Compound & Symmetry & Functional & Result \\
\hline
AsAuSe & Cm & r2SCAN+rVV10 & S$_{vib}$ at 50 K 19.5 J/(mol K); S$_{vib}$ at 100 K 48.0 J/(mol K); S$_{vib}$ at 200 K 90.9 J/(mol K); S$_{vib}$ at 298 K 118.8 J/(mol K); S$_{vib}$ at 600 K 169.8 J/(mol K); S$_{vib}$ at 1000 K 207.6 J/(mol K) \\
AuIn$_{3}$PtSc$_{3}$ & P$\bar{6}$ & r2SCAN meta-GGA & energy above the ground-state hull 0.0 meV/atom; cohesive energy 4.39 eV/atom; electronic density of states at the Fermi level N(E$_{F}$) 0.53 per eV per atom; band-structure Sommerfeld coefficient γ$_{band}$ 9.92 mJ/(mol K²); ρ$_{calc}$ 8.74 g/cm3; formation energy with SOC -0.852 eV/atom \\